Task: estimate the PBE result for rhombohedral FeZr(BO3)2 (R-3).
Answer: ρ 4.25 g/cm^3, E_hull (compound itself excluded from the hull) 73 meV/atom and cohesive energy of the solid 6.60 eV per atom